1. TiW2HfO8(001) surface in Immm, No. 71, 6.9 Å thick layer: PBEsol+DMFT electronic specific-heat coefficient γ 10.18 mJ/(mol K²)
2. Mn3Si2 in R-3m: PBEsol+DMFT electronic specific-heat coefficient γ 49.770 mJ/(mol K²)
3. CuRuAl2 in P4/mmm, 1 + 1 superlattice: PBEsol+DMFT electronic specific-heat coefficient γ 3.296 mJ/(mol K²)
4. Pd3TiSc2 in Cmmm, No. 65: PBEsol+DMFT electronic specific-heat coefficient γ 13.410 mJ/(mol K²)
5. Ir9CrV2 in P4/mmm, No. 123: PBEsol+DMFT electronic specific-heat coefficient γ 42.52 mJ/(mol K²)
6. Al2NiTi in P4/mmm, No. 123: PBEsol+DMFT electronic specific-heat coefficient γ 6.672 mJ/(mol K²)
7. Cu2AgNi(100) surface in I4/mmm, No. 139, 5.6 Å thick layer: PBEsol+DMFT electronic specific-heat coefficient γ 15.248 mJ/(mol K²)
8. vanadium disulfide (VS2) in R3m, No. 160: PBEsol+DMFT electronic specific-heat coefficient γ 11.361 mJ/(mol K²)
9. VWS4 in Cmm2, No. 35: PBEsol+DMFT electronic specific-heat coefficient γ 7.848 mJ/(mol K²)
10. Al2NiRh in Fm-3m, No. 225: PBEsol+DMFT electronic specific-heat coefficient γ 6.120 mJ/(mol K²)
11. Cu2NbAs2 in P-3m1: PBEsol+DMFT electronic specific-heat coefficient γ 10.365 mJ/(mol K²)
12. V2CSb in P63/mmc, No. 194, (0001) biaxial strain, ε = +1.5%: PBEsol+DMFT electronic specific-heat coefficient γ 13.072 mJ/(mol K²)
13. FeGeOS in P212121: PBEsol+DMFT electronic specific-heat coefficient γ 16.816 mJ/(mol K²)
14. CoFe2VTa2 in C2/m, No. 12: PBEsol+DMFT electronic specific-heat coefficient γ 31.614 mJ/(mol K²)
15. Co2CsP2(100) surface in I4/mmm, No. 139, 3.6 Å thick layer: PBEsol+DMFT electronic specific-heat coefficient γ 11.330 mJ/(mol K²)
16. Al2Co2Si in P-3m1, No. 164, -2% strain applied along the [0001] axis: PBEsol+DMFT electronic specific-heat coefficient γ 9.035 mJ/(mol K²)